First-principles data

formula  symmetry  functional  remark  result
InPtSr  Pnma  DFT-r2SCAN  -  net magnetic moment 0.00 μB per formula unit
copper metasilicate (CuSiO3)  R-3  DFT-r2SCAN  other calculations of this phase find no net moment  total magnetic moment per formula unit 1.0 μB
O4TiV  Pmn21  AM05  -  net magnetic moment 0.99 μB per formula unit
Gd2O3  Ia-3  vdW-DF2  -  total magnetic moment 0.00 μB/formula unit
SSe3V2  P3m1  HSE03  another spin order may be lower  magnetic moment per formula unit 2.00 μB
PuPd3C  Pm-3m  MS-PBEl  another spin order may be lower  total spin moment 5.14 μB per formula unit
CuBSeS  Cc  r2SCANh  -  net magnetic moment 0.00 μB/formula unit
Cd2CuGaO4  I-42m  DFT-PBEsol  -  net magnetic moment 0.14 μB/formula unit